First-principles data

Crystal & Symmetry & Case & Method & Remark & Result \\
\hline
TiIrZnAl & #216 & - & r2SCAN & - & average electron effective mass 1.30 m₀ \\
monoclinic Cu2GeS3 & - & - & MACE-MPA-0 (machine-learned potential) & - & atomic volume 18.7 A^3/atom \\
Cs5Au4Cl & #71 & - & r2SCAN & - & energy above the convex hull 54 meV per atom; atomisation energy per atom 2.53 eV atom⁻¹; ρ 5.26 g/cc; formation energy per atom including spin-orbit coupling -0.638 eV atom⁻¹ \\
baddeleyite-type TiO2 & P21/c & Al on Ti's site & DD-RSH-CAM & - & transition level ε(+1/0) measured from the VBM 0.67 eV; transition level ε(+1/0) measured down from the CBM 3.80 eV; transition level ε(0/-1) measured from the VBM 1.23 eV; transition level ε(0/-1) measured down from the CBM 3.24 eV \\
CaYZn2 & #225 & - & r2SCAN & - & reflectance trough wavelength 630 nm; reflectance at the dip 44 % \\
ScIr/AlGaN2(000-1) & - & - & r2SCAN with HSE06 band edges & this method failed its lab check & Schottky barrier Φn 1.22 eV; Schottky barrier Φp 2.96 eV \\
Ce2UTaN6 & P21/c & - & r2SCAN & - & magnetic moment 0.10 μ_B/atom \\
C18H48GeSi4 & #146 & - & r2SCAN+rVV10 & - & avg. Bader charge (Ge) 1.02 e; avg. Bader charge (Si) 1.63 e; avg. Bader charge (C) -0.44 e; avg. Bader charge (H) 0.01 e \\
TaFeRhPt & #47 & - & r2SCAN & - & shear modulus G 132 GPa; modulus of elasticity 336 GPa; Poisson's ratio (μ) 0.27; ρ 15.4 g/cc; bulk modulus under hydrostatic loading 246 GPa; universal anisotropy index A^U 0.59 \\
Tm3YO6 & #206 & temperature: 300 & Boltzmann equation in r2SCAN & - & orientationally averaged κ_lat at 300 K from r2SCAN 13.2 W/mK; lowest directional κL at 300 K (r2SCAN, phonon BTE) 13.18 W/mK; ratio of maximum to minimum directional lattice thermal conductivity at 300 K from the Boltzmann transport equation with the r2SCAN functional 1.00; mean relative phonon linewidth at 300 K (BTE, r2SCAN) 1.30 %; coherence fraction κC/(κP + κC) at 300 K from r2SCAN BTE calculations 5.00 % \\
LaYO3 & #73 & O 1s core level, reference: IrO2, in space group 136 & r2SCAN & - & binding energy EB (E_VBM = 0) 527.39 eV; core-level shift -2.61 eV; initial-state contribution to the core-level shift -4.08 eV; final-state screening contribution to the chemical shift 1.47 eV \\
LaRhAl4Si2 & #123 & - & PET-MAD-S 1.6 (machine-learned potential) & without LO-TO splitting & ω_max(Γ) 463 1/cm \\